Computed values

Within MACE-MPA-0 (machine-learned potential), Sc₃Rh₃Ge₂Si (P6̄2m) is found to have a volume of the conventional unit cell of 147.0 Å³ and a number of atoms in the cell of 9.
Mn3Fe2CoNi3 (P4mm) was studied in r2SCAN meta-GGA, where its unit cell volume (18 atoms) equals 217.8 Å³.